Simulation summary

AgGeCl₃ (R3c, No. 161) | r²SCAN+rVV10 | energy above hull (E_hull) 60 meV/atom | cohesive energy (E_coh) 3.04 eV per atom | density 3.59 g/cm3
NaBrO₄·H₂O (C2/c, No. 15) | r²SCAN | ΔEf -0.58 eV per atom
rutile GeO2 (P42/mnm), N on O's site | PBE0 | acceptor ionization energy (0/−1) 2.63 eV
ZrOSe (P2₁3, No. 198) | r²SCAN (remark: signs depend on the cell's orientation) | lattice-mediated part of the Pockels coefficient r41 -0.87 pm/V